DFT results

## ScTaPtZn (P4mm)
PBE results
volume of the conventional unit cell (Z = 1): 69.46 Å³

## LuGaTeO6 (P312)
r²SCAN results
volume of the conventional unit cell: 107.0 Å³
number of atoms in the cell: 9

## Ba2PaTiO6 (Fm-3m)
r²SCAN results
volume of the conventional unit cell (40 atoms): 604.4 Å³

## scheelite-type KO4I
r²SCAN results
volume of the conventional unit cell: 409.8 Å³
number of formula units Z: 4

## Cs2MoSe4 (Pnma)
r2SCAN+rVV10 results
volume of the conventional unit cell: 1003 Å³
number of formula units Z: 4

## Fr3PaSe4 (Cmmm)
r2SCAN+rVV10 results
volume of the conventional unit cell: 646.9 Å³
number of atoms in the cell: 16

## half-Heusler YNiBi
PET-OMAD-S (machine-learned potential) results
volume of the conventional unit cell: 261.1 Å³
number of atoms in the cell: 12

## Ta4Mn (I4/m)
PET-OMat-S (machine-learned potential) results
volume of the conventional unit cell: 168.1 Å³
number of formula units Z: 2